{"formula": "hexagonal Ti3Rh2Zn3", "sg": "P-62m", "xc": "r2SCAN", "conventional cell volume [Å³]": 123.2, "number of formula units Z": 1, "volume per atom [Å³]": 15.40}
{"formula": "orthorhombic V3Ir5", "sg": "Amm2", "xc": "PET-OMat-S (machine-learned potential)", "conventional cell volume (16 atoms) [Å³]": 224.1}